| Crystal | Space group | Method | Result |
|---|---|---|---|
| Hg₄In₅Te | C2/m, monoclinic | r2SCAN+rVV10 | majority-minus-minority spin polarisation of the current 0.00 %; rms Fermi velocity 9.90 10⁵ m/s; lowest intraband plasma frequency over all polarization directions 5.37 eV; ρ × λ 13.5 10⁻¹⁶ Ω m²; (ρλ)_min (best transport axis) 12.2 10⁻¹⁶ Ω m²; resistivity times electron mean free path along the axis where the product is largest 16.9 10⁻¹⁶ Ω m² |
| Au3In | Pmmn | r²SCAN | majority-minus-minority spin polarisation of the current 0.00 %; lowest intraband plasma frequency over all polarization directions 7.69 eV; largest principal plasma frequency 8.85 eV; ρ × λ 9.8 10⁻¹⁶ Ω m²; (ρλ)_min (best transport axis) 8.5 10⁻¹⁶ Ω m²; resistivity times electron mean free path along the axis where the product is largest 10.7 10⁻¹⁶ Ω m² |
| Ge₂Pt | Pnnm, orthorhombic | r²SCAN | majority-minus-minority spin polarisation of the current 0.00 %; lowest intraband plasma frequency over all polarization directions 3.90 eV; largest principal plasma frequency 5.00 eV; ρ × λ 17.1 10⁻¹⁶ Ω m²; (ρλ)_min (best transport axis) 14.0 10⁻¹⁶ Ω m²; resistivity times electron mean free path along the axis where the product is largest 19.9 10⁻¹⁶ Ω m² |
| Ba₃P | P3̄1m, trigonal | r2SCAN+rVV10 | majority-minus-minority spin polarisation of the current 0.00 %; rms Fermi velocity 2.64 10⁵ m/s; lowest intraband plasma frequency over all polarization directions 1.76 eV; ρ × λ 38.5 10⁻¹⁶ Ω m²; (ρλ)_min (best transport axis) 38.4 10⁻¹⁶ Ω m²; resistivity times electron mean free path along the axis where the product is largest 38.7 10⁻¹⁶ Ω m² |